Experimentally, Cr2B (phase not stated) has a work function of 2.58 eV (298 K).
Q: What does MVS give for the (101) CuAl2-type Cr2B surface (9.8-Å-thick slab)?
A: The work function is 4.25 eV.

Task: estimate the DFT-r2SCAN result for BaRu2C2 in Fddd.
Answer: plasma frequency 2.57 eV, rms Fermi velocity 4.10 ×10⁵ m/s, resistivity times mean free path 31.7 ×10⁻¹⁶ Ω m², lowest plasma frequency 1.75 eV, highest plasma frequency 3.20 eV and resistivity times mean free path along best axis 20.1 ×10⁻¹⁶ Ω m²

Q: What does HSE06 with spin-orbit coupling where it matters, over all directions give for chalcopyrite MgSiAs2 in I-42d?
A: The electron effective mass is 0.35 electron masses.

Task: estimate the r²SCAN+U+rVV10 result for RbCu2HgCl6 in P-1.
Answer: electrons per atom (filled shells, Cl 3p) 5.6 and band centre from the valence band top (filled shells, Cl 3p) -3.06 eV

Q: What does HSE06 + spin-orbit coupling give for holes in Ag3HfF7 in Cm (remark: The holes are so heavy that they may hop rather than move in bands, which the calculation assumes)?
A: The Seebeck coefficient at 600 K (doping 1e+18 per cm³) is 854 μV/K, the Seebeck coefficient at 600 K (doping 1e+19 per cm³) is 656 μV/K, the Seebeck coefficient at 600 K (doping 1e+20 per cm³) is 458 μV/K and the Seebeck coefficient at 600 K (doping 1e+21 per cm³) is 258 μV/K.

Q: What does B3LYP give for Y2ScN3 in P-3m1?
A: The electronic permittivity is 7.99, the lowest optical vibration at Γ is 123 cm⁻¹ and the highest vibration at Γ, with the longitudinal shift is 609 cm⁻¹.

Q: What does DFT-r2SCAN give for the Mössbauer hyperfine parameters of 121Sb in ZrTi3Sb2As2 in P3m1?
A: The mean isomer shift against InSb is 1.14 mm/s.

Q: What does HSE06 + spin-orbit coupling give for electrons in PbGe(PO4)2 in C2/c?
A: The Seebeck coefficient at 300 K (doping 1e+18 per cm³) is -478 μV/K, the Seebeck coefficient at 300 K (doping 1e+19 per cm³) is -283 μV/K, the Seebeck coefficient at 300 K (doping 1e+20 per cm³) is -113 μV/K and the Seebeck coefficient at 300 K (doping 1e+21 per cm³) is -20 μV/K.

Q: What does DFT-r2SCAN give for the (001) NiRuGa2 surface in P4/mmm (terminated by half a layer of Ga, with NiRu beneath)?
A: The tensile surface stress averaged over directions is 2.2 N/m.

Task: estimate the DFT-r2SCAN result for La3Ga in Pm-3m.
Answer: strongest Raman line efficiency 0 ×10⁻⁹ per cm per sr and total Raman efficiency 0 ×10⁻⁹ per cm per sr

Task: estimate the r²SCAN+rVV10 result for C11H11BrO2S in P-1.
Answer: electrons per atom (filled shells, S 3p) 1.8, band centre from the valence band top (filled shells, S 3p) -6.89 eV, electrons per atom (filled shells, Br 4p) 5.0 and band centre from the valence band top (filled shells, Br 4p) -1.96 eV

Q: What does r²SCAN + spin-orbit coupling give for mobile holes (h⁺) in huntite-type YGa3(BO3)4 in R32 (remark: The holes are so heavy that they may hop rather than move in bands, which the calculation assumes)?
A: The highest power factor over relaxation time (300 K) is 13 ×10¹⁰ W/(m K² s), the highest power factor over relaxation time (600 K) is 15 ×10¹⁰ W/(m K² s) and the highest power factor over relaxation time (900 K) is 15 ×10¹⁰ W/(m K² s).

Task: estimate the r²SCAN+rVV10 result for Bi4As2Se3 in P-3m1.
Answer: elastic constant (C11) 104 GPa, elastic constant (C12) 26.3 GPa, elastic constant (C13) 25.1 GPa, elastic constant (C33) 48.7 GPa, elastic constant (C44) 28.5 GPa and elastic constant (C14) -13.9 GPa

Task: estimate the DFT-r2SCAN result for the In–Pt exchange defect in Pt3In2 in P63/mmc (charge: 0).
Answer: energy to exchange two nearby atoms 1.91 eV

Q: What does HSE06 + spin-orbit coupling give for mobile holes (h⁺) in SrBe3O4 in P-62c?
A: The Seebeck coefficient at 900 K (doping 1e+18 per cm³) is 818 μV/K, the Seebeck coefficient at 900 K (doping 1e+19 per cm³) is 620 μV/K, the Seebeck coefficient at 900 K (doping 1e+20 per cm³) is 422 μV/K and the Seebeck coefficient at 900 K (doping 1e+21 per cm³) is 230 μV/K.

Task: estimate the DFT-r2SCAN result for the N_Ge-Sn_Ge associate in Ge.
Answer: binding energy (positive if they attract) (N_Ge(+1) + Sn_Ge(0) → N_Ge–Sn_Ge(+1)) 0.53 eV, binding energy (positive if they attract) (N_Ge(0) + Sn_Ge(0) → N_Ge–Sn_Ge(0)) 0.48 eV and binding energy (positive if they attract) (N_Ge(-1) + Sn_Ge(0) → N_Ge–Sn_Ge(-1)) 0.42 eV